Computed values

formula & symmetry & functional & result \\
\hline
monoclinic P$_2$TeO$_7$ & P2$_1$, #4 & DFT (r2SCAN) & conventional cell volume 311.0 Å³; number of atoms in the cell 20 \\
Ag2ZnIn2S5 & Cm & hybrid DFT (HSE06) & conventional cell volume (20 atoms) 474.4 Å³ \\
orthorhombic FePt$_3$Cu$_2$ & Cmmm, #65 & PET-OMat-S (machine-learned potential) & conventional cell volume (24 atoms) 334.2 Å³ \\
orthorhombic WO$_3$ (tungstic oxide) & Pnma, #62 & DFT (PBEsol) & conventional cell volume 214.7 Å³; number of formula units Z 4 \\
tetragonal Ru$_2$IrPt$_2$Au$_2$ & I4/mmm, #139 & DFT (r2SCAN) & conventional cell volume (Z = 2) 213.1 Å³ \\
cubic Ru$_7$Al & Fm-3m, #225 & N12 & conventional cell volume (32 atoms) 432.5 Å³; volume per atom 13.51 Å³ \\
orthorhombic LaTeCl & Pnma, #62 & r2SCAN+rVV10 & conventional cell volume (12 atoms) 338.9 Å³; volume per atom 28.24 Å³ \\
BaZnO2 & P3121 & r2SCAN+rVV10 & conventional cell volume 199.0 Å³; number of formula units Z 3 \\
orthorhombic Tl$_3$BaInI$_6$ & Cmc2$_1$, #36 & r2SCAN+rVV10 & conventional cell volume 1867 Å³; number of formula units Z 4 \\
monoclinic GaSbS$_3$ & C2/m, #12 & PBE+D3(BJ) & conventional cell volume (20 atoms) 456.2 Å³; volume per atom 22.81 Å³ \\
L12 AuCu3 & Pm-3m & rev-vdW-DF2 & conventional cell volume (4 atoms) 52.91 Å³; volume per atom 13.23 Å³ \\
Hf5ZrCu10 & I4mm & MACE-MPA-0 (machine-learned potential) & conventional cell volume (32 atoms) 502.9 Å³ \\
rhombohedral Zr$_2$VSe$_6$ & R-3, #148 & DFT-LDA & conventional cell volume (hexagonal axes, Z = 3) 584.9 Å³ \\
trigonal NaCu$_2$LaP$_2$ & P-3m1, #164 & DFT (PBEsol) & conventional cell volume 111.4 Å³; number of atoms in the cell 6 \\
cubic MgCo$_2$Si & Fm-3m, #225 & DFT (r2SCAN) & conventional cell volume 179.1 Å³; number of formula units Z 4 \\
Gd2Au2GaBi & P-6m2 & DFT (PBEsol) & conventional cell volume (6 atoms) 136.8 Å³ \\
tetragonal BaSrRuPbO$_6$ & I-4, #82 & DFT (PBE) & conventional cell volume 300.4 Å³; number of atoms in the cell 20 \\
monoclinic Zr$_4$AsTe$_5$ & C2/m, #12 & r2SCAN+rVV10 & conventional cell volume (20 atoms) 544.6 Å³ \\
TaPt6Pb & Amm2 & PET-MAD-S 1.6 (machine-learned potential) & conventional cell volume (48 atoms) 796.4 Å³ \\
Pb2LaNbO6 & C2/m & hybrid DFT (HSE06) & conventional cell volume (20 atoms) 311.1 Å³ \\
palladosilicide (dipalladium silicide) & - & DFT (PBEsol) & conventional cell volume (9 atoms) 124.8 Å³; volume per atom 13.87 Å³ \\
orthorhombic SrSCl & Cmce, #64 & r2SCAN+rVV10 & conventional cell volume (Z = 8) 619.4 Å³; volume per atom 25.81 Å³ \\
Sc2CoAs & Amm2 & DFT (r2SCAN) & conventional cell volume (Z = 2) 141.6 Å³ \\
L10 NiZn & - & PET-MAD-S 1.6 (machine-learned potential) & conventional cell volume 22.99 Å³; number of atoms in the cell 2 \\